Calculations on Lu2Si2O7 (space group C2/m) (at 4.5 GPa) with HSE06 yield an electron effective mass m* of 0.47 m_e. Calculations on K2LiBi (space group Cmcm) with HISS yield an electron effective mass m* of 0.15 m_e. Calculations on TcOF3 (space group P212121) with r2SCAN yield an electron effective mass m* of 0.90 m_e. With r2SCAN, we obtain for diboron trioxide (space group P212121) an electron effective mass m* of 0.88 m_e. With r2SCAN+rVV10, we obtain for C4H8CdO6 (space group P21/c) an electron effective mass m* of 0.91 m_e. Calculations on C6H2CaO4S (space group Pbcm) with r2SCAN+rVV10 yield an electron effective mass m* of 3.60 m_e. With PBEsol+D3(BJ), we obtain for SnSiGeSe6 (space group C2) an electron effective mass m* of 0.39 m_e. With r2SCAN+rVV10, we obtain for C6H15Cu6NS5 (space group P-1) an electron effective mass m* of 0.76 m_e. With LDA, we obtain for CrPO5 (space group P4/n) (remark: doubtful) an electron effective mass m* of 2.16 m_e. Calculations on cobalt phosphosulphide (space group Pmn21) with r2SCAN yield an electron effective mass m* of 0.75 m_e. Calculations on Li5MnBr8 (lithium manganese bromide) (space group Cmmm) with r2SCAN+U yield an electron effective mass m* of 4.50 m_e. With SCAN+rVV10, we obtain for Cs2SnZn2Te4 (space group C2/m) (remark: doubtful) an electron effective mass m* of 0.36 m_e. With r2SCAN+rVV10, we obtain for Ag2Ga2Te3S (space group C2) an electron effective mass m* of 0.12 m_e. Calculations on CaMgPH (space group R-3m) (under biaxial strain of +2% in the (0001) plane) with HSE06 yield an electron effective mass m* of 0.47 m_e. With revTPSS, we obtain for Sr3HfTiO7 (strontium hafnium titanium oxide) (space group I4mm) an electron effective mass m* of 0.66 m_e. Calculations on Rb3Er3PaS8 (rubidium erbium protactinium sulfide) (space group R-3m) with r2SCAN+rVV10 yield an electron effective mass m* of 0.77 m_e. Calculations on Cs2MgI2Br2 (space group I4/mmm) with r2SCAN+D3(BJ)-ATM yield an electron effective mass m* of 0.40 m_e. With optPBE-vdW, we obtain for MgCdSeS (space group Pc) an electron effective mass m* of 0.17 m_e. With HISS, we obtain for InGaBSb3 (space group Cc) an electron effective mass m* of 0.24 m_e. Calculations on lutetium orthoniobate (space group I41/amd) with r2SCAN yield an electron effective mass m* of 1.03 m_e. With MS2, we obtain for CaIn2BaCl6 (calcium indium barium chloride) (space group R3) an electron effective mass m* of 0.91 m_e. With r2SCAN+rVV10, we obtain for C11H11N3O6S (space group Cc) an electron effective mass m* of 15.00 m_e. With r2SCAN, we obtain for Cu3PuSe3 (copper plutonium selenide) (space group R-3) an electron effective mass m* of 17.00 m_e. With r2SCAN, we obtain for K4ZnW3O12 (potassium zinc tungsten oxide) (space group P-1) an electron effective mass m* of 17.00 m_e.